Calculated properties

According to r2SCAN+rVV10 with HSE06 band edges, P6₃/mmc PtSn(101̄0) on top of P6̄2m CaAgP(101̄0) (remark: this method failed a lab check: a barrier's change between two metals on one substrate) has an electron barrier of 0.31 eV and a hole barrier of -0.17 eV.
At the r2SCAN+rVV10 with HSE06 band edges level, monolayer PtTe₂ contacted by TaS₂ (remark: this method failed a lab check: a barrier's change between two contacts, against spectra) shows an electron barrier of 1.055 eV and a hole barrier of -0.404 eV.
According to r2SCAN+rVV10 with HSE06 band edges, Fm3̄m Cu(100) on top of Fm3̄m CaO(100) (remark: this method failed a lab check: a barrier's change between two metals on one substrate) has an electron barrier of 2.49 eV and a hole barrier of 2.82 eV.
According to r2SCAN with HSE06 band edges, an IrGa/Ge(110) Schottky contact (remark: this method failed its lab check) has an electron barrier of 0.70 eV and a hole barrier of -0.04 eV.
According to r2SCAN with HSE06 band edges, a V₃Ir/ZnO(101̄0) Schottky contact (remark: this method failed its lab check) has an electron barrier of -0.11 eV and a hole barrier of 2.61 eV.
According to r2SCAN+rVV10 with HSE06 band edges, Cmc2₁ WP₂(010) on top of P6₃/mmc Na₃Sb(101̄1) (remark: this method failed a lab check: a barrier's change between two metals on one substrate) has an electron barrier of 0.26 eV and a hole barrier of 0.63 eV.
At the r2SCAN with HSE06 band edges level, a Cr₃Si/Cd₂SeTe(110) Schottky contact (remark: this method failed a lab check: a barrier's change between two contacts on one III–V crystal; this method failed a lab check: a barrier's change between two nitrides or other such compounds on Si or Ge) shows an electron barrier of -0.181 eV and a hole barrier of 1.28 eV.
At the r2SCAN with HSE06 band edges level, a Hf₅Sn₃/GaN(0001̄) Schottky contact (remark: this method failed its lab check) shows an electron barrier of 1.26 eV and a hole barrier of 1.89 eV.
According to r2SCAN+rVV10 with HSE06 band edges, I4₁/amd WB(112) on top of I4̄ Cu₂ZnGeTe₄(001) (remark: this method failed a lab check: a barrier's change between two metals on one substrate) has an electron barrier of 0.0949 eV and a hole barrier of 0.294 eV.
At the r2SCAN with HSE06 band edges level, a Ca₅Si₃/Si(110) Schottky contact, with Er segregated at the interface (remark: this method failed its lab check; 4f levels left out) shows an electron barrier of 0.36 eV and a hole barrier of 0.76 eV.
According to r2SCAN+rVV10 with HSE06 band edges, P4₂/mnm TaO₂(100) on top of P6₃/mmc MoS₂(0001) (remark: this method failed a lab check: a barrier's change between two metals on one substrate) has an electron barrier of 0.282 eV and a hole barrier of 1.16 eV.
At the r2SCAN with HSE06 band edges level, Ho on BeTe(110) (remark: this method failed a lab check: a barrier's change between two contacts on one III–V crystal; this method failed a lab check: a barrier's change between two nitrides or other such compounds on Si or Ge; 4f levels left out) shows an electron barrier of 0.871 eV and a hole barrier of 1.54 eV.
At the r2SCAN+rVV10 with HSE06 band edges level, Fm3̄m Al(110) on top of Fddd Sc₂Te₃(001) (remark: this method failed a lab check: a barrier's change between two metals on one substrate) shows an electron barrier of 0.168 eV and a hole barrier of 0.161 eV.
At the r2SCAN+rVV10 with HSE06 band edges level, Ni(001) in contact with AlF₃(011̄2) shows an electron barrier of 2.42 eV.
According to r2SCAN+rVV10 with HSE06 band edges, P6₃/mmc Ti₂GaC(0001) on top of Fm3̄m MgO(100) (remark: this method failed a lab check: a barrier's change between two metals on one substrate) has an electron barrier of 2.31 eV and a hole barrier of 4.38 eV.
According to r2SCAN+rVV10 with HSE06 band edges, Sb(0001) in contact with SrO(001) has an electron barrier of 3.65 eV.
According to r2SCAN with HSE06 band edges, a K/InAlP₂(110) Schottky contact (remark: this method failed a lab check: a barrier's change between two contacts on one III–V crystal; this method failed a lab check: a barrier's change between two nitrides or other such compounds on Si or Ge) has an electron barrier of 1.21 eV and a hole barrier of 1.02 eV.
According to r2SCAN with HSE06 band edges, Ti3Au on GaAs(110) (remark: this method failed its lab check) has an electron barrier of 0.57 eV and a hole barrier of 0.65 eV.
According to r2SCAN+rVV10 with HSE06 band edges, Fm3̄m Cu(100) on top of R3̄ CaMgC₂O₆(101̄4) (remark: this method failed a lab check: a barrier's change between two metals on one substrate) has an electron barrier of 2.90 eV and a hole barrier of 4.30 eV.
At the r2SCAN+rVV10 with HSE06 band edges level, Pm-3m LuMg(110) on C2/m SrBi2O4(100) (remark: this method failed a lab check: a barrier's change between two metals on one substrate) shows an electron barrier of 0.560 eV and a hole barrier of 2.97 eV.
According to r2SCAN with HSE06 band edges, Au3In on AlGaN2(000-1) (remark: this method failed its lab check) has an electron barrier of 2.87 eV and a hole barrier of 1.32 eV.
According to r2SCAN+rVV10 with HSE06 band edges, P6₃/mmc ZrNi₃(101̄0) on top of P6₃/mmc GaSe(0001) (remark: this method failed a lab check: a barrier's change between two metals on one substrate) has an electron barrier of 0.63 eV and a hole barrier of 1.17 eV.
According to r2SCAN with HSE06 band edges, a Ti₅Si₃/SiGe(100) Schottky contact has an electron barrier of 0.584 eV and a hole barrier of 0.450 eV.
At the r2SCAN with hybrid band edges level, a-La₀.₅Ti₀.₅O₁.₀₇N₀.₄₆/GaN (remark: a learned potential made the glass; this method failed a lab check: barrier for electrons) shows an electron barrier of 0.811 eV.